perovskite SrSnO3 in Pnma, No. 62, strontium interstitial, in the growth that favours it most by r2SCAN with HSE06 band edges (remark: further charges may be stable) -> formation energy in the +2 charge state with the Fermi level at the valence band maximum 0.06 eV, formation energy in the +1 charge state with the Fermi level at the valence band maximum 3.51 eV, formation energy in the 0 charge state with the Fermi level at the valence band maximum 7.03 eV
CoNi3Cu2 in P2/m, No. 10 by DFT (PBEsol) (remark: without LO-TO splitting) -> maximum zone-center phonon frequency (no LO-TO splitting) 295 cm-1
IrSi3As2 in P1, No. 1, at 600 K by DFT (r2SCAN) -> third- to second-order force ratio F3/F2 in percent at classical thermal displacements 20, four-phonon scattering as a percentage of all scattering of heat-carrying phonons 6, 100 × κC/(κP + κC) 1
NbAl7 in P2/m, No. 10 by DFT (PBEsol) (remark: doubtful) -> electron-phonon coupling strength λ 0.534
monolayer WSi2N4 on Cu3Au(111) by r2SCAN+rVV10 with HSE06 band edges (remark: this method failed a lab check: a barrier's change between two contacts, against spectra) -> n-type Schottky barrier 1.368 eV, p-type Schottky barrier 1.326 eV
Li4MnPtO6 in C2, No. 5 by r2SCAN+U -> E_f -1.88 eV per atom
CuAlSnSe4 in I-4, Se vacancy, in the growth that favours it most by r2SCAN+rVV10 with HSE06 band edges -> formation energy in the 0 charge state with the Fermi level at the valence band maximum 1.77 eV
C11H8Br3HgN3O in C2/m, No. 12 by r2SCAN+rVV10 shifted to the HSE06 gap -> threshold energy for direct absorption of 1 per micrometer 3.10 eV, theoretical offset of the absorption onset above the band gap 0.29 eV, threshold energy for direct absorption of 10 per micrometer 3.19 eV, direct absorption coefficient at 589 nm 0.00 per μm, ideal solar cell efficiency for a 0.5 μm thick absorber with direct absorption only 3.6 %